First-principles data

Q: What does PET-OMat-S (machine-learned potential) give for antifluorite sodium telluride?
A: The volume of the conventional unit cell is 394.7 Å³, the number of formula units Z is 4 and the volume per atom is 32.89 Å³.

Q: What does GGA-PBEsol give for Co2InU2 (space group #127)?
A: The volume of the conventional unit cell (Z = 2) is 173.4 Å³ and the volume per atom is 17.34 Å³.

Task: estimate the MACE-MPA-0 (machine-learned potential) result for BrI3K2 (space group #12).
Answer: volume of the conventional unit cell 633.5 Å³ and number of formula units Z 2

Task: estimate the GGA-PBE result for Si4TiZr (space group #22).
Answer: volume of the conventional unit cell 371.6 Å³ and number of formula units Z 4

Q: What does GGA-PBEsol give for γ-germanium nitride (space group #227)?
A: The volume of the conventional unit cell (56 atoms) is 557.7 Å³.

Q: What does r²SCAN give for GeNiSc (space group #62)?
A: The volume of the conventional unit cell (12 atoms) is 185.2 Å³.

Q: What does PET-OMat-S (machine-learned potential) give for Al6AsP3Sb2 (space group #5)?
A: The volume of the conventional unit cell (24 atoms) is 579.4 Å³.

Task: estimate the r2SCAN+rVV10 result for SiTe (silicon monotelluride) (space group #160).
Answer: volume of the conventional unit cell (hexagonal axes, 6 atoms) 149.3 Å³

Task: estimate the GGA-PBE result for Ge2STe (space group Cm).
Answer: volume of the conventional unit cell 196.4 Å³ and number of formula units Z 2

Task: estimate the MACE-MPA-0 (machine-learned potential) result for FeF2 (iron(II) fluoride) (space group #136).
Answer: volume of the conventional unit cell 77.69 Å³ and number of formula units Z 2

Task: estimate the rVV10 result for CaC2 (calcium carbide) (space group #136).
Answer: volume of the conventional unit cell (6 atoms) 103.3 Å³

Task: estimate the GGA-PBEsol result for LaPRh (space group #109).
Answer: volume of the conventional unit cell (Z = 4) 238.9 Å³ and volume per atom 19.91 Å³

Task: estimate the r²SCAN result for Y4N3 (space group R-3m).
Answer: volume of the conventional unit cell (hexagonal axes, 21 atoms) 364.3 Å³

Q: What does GGA-PBEsol give for RuPt5 (space group C2/m)?
A: The volume of the conventional unit cell (Z = 2) is 176.9 Å³.

Task: estimate the GGA-PBE result for beta-BiFeO3 (space group Pnma).
Answer: volume of the conventional unit cell 241.5 Å³ and number of atoms in the cell 20

Task: estimate the r2SCAN+rVV10 result for La4I9Br3 (space group Pmm2).
Answer: volume of the conventional unit cell 601.1 Å³, number of atoms in the cell 16 and volume per atom 37.57 Å³